Computed values

DFT (PBEsol) gives Y<sub>2</sub>ScGaN<sub>4</sub> [Cm] a unit-cell volume (16 atoms) of 201.1 Å³.

DFT (r2SCAN) gives Rb<sub>4</sub>Ca<sub>3</sub>F<sub>10</sub> [I4/mmm] a unit-cell volume of 626.3 Å³ and a number of formula units Z of 2.

r²SCAN+U predicts that Ca<sub>2</sub>V<sub>3</sub>O<sub>8</sub> [C2/m] has a unit cell volume (26 atoms) of 313.0 Å³ and a volume per atom of 12.04 Å³.

PET-OMat-S (machine-learned potential) predicts that FeNiB [Ima2] has a unit cell volume (12 atoms) of 107.0 Å³ and a volume per atom of 8.916 Å³.

r²SCAN+rVV10 gives K<sub>3</sub>AuGe<sub>4</sub> [Pmmn] a cell volume of 473.1 Å³ and a number of atoms in the cell of 16.

DFT (PBEsol) predicts that CrSbS<sub>3</sub> [Pnma] has a unit cell volume of 387.9 Å³ and a number of formula units Z of 4.

PET-OMat-S (machine-learned potential) predicts that YNi<sub>2</sub>B<sub>2</sub>Ge [I4/mmm] has a unit cell volume of 160.2 Å³ and a number of atoms in the cell of 12.

DFT (r2SCAN) gives sylvanite (AgAuTe<sub>4</sub>) a unit-cell volume of 353.6 Å³ and a number of formula units Z of 2.

SCAN+rVV10 gives ordered CdS<sub>0.5</sub>Te<sub>0.5</sub> [Pmn2<sub>1</sub>] a unit-cell volume (8 atoms) of 234.5 Å³.

DFT (r2SCAN) gives CrRu2Pt6 [C2/m] (remark: not the ground state; doubtful) a volume of the unit cell of 266.2 Å³ and a number of formula units Z of 2.

DFT (r2SCAN) gives CaO [P6<sub>3</sub>mc] a unit-cell volume (8 atoms) of 141.1 Å³.

rMS-RPBEl predicts that BaCaGa [I4mm] has a cell volume of 223.8 Å³ and a number of formula units Z of 2.